{"compound": "rhombohedral Li₅Br₄F", "space_group": "R-3m", "method": "r²SCAN", "mean atomic volume [Å^3/atom]": 18.0}